First-principles data

PbNd3Sb4Se4S8 (P1) by r2SCAN+rVV10 => unit cell volume (Z = 1) 499.6 Å³
Hf4TiAl3 (Fmmm) by optPBE-vdW => unit-cell volume 614.7 Å³, number of atoms in the cell 32
NdMo6Se8 (R-3) by r²SCAN => unit cell volume (hexagonal axes, Z = 3) 945.5 Å³, volume per atom 21.01 Å³
MgCdTe2 (I-42d) by PBEsol+D3 => unit cell volume 521.0 Å³, number of formula units Z 4